- AuCsSe4 in C2/m: HSE06 calculated E_g 1.13 eV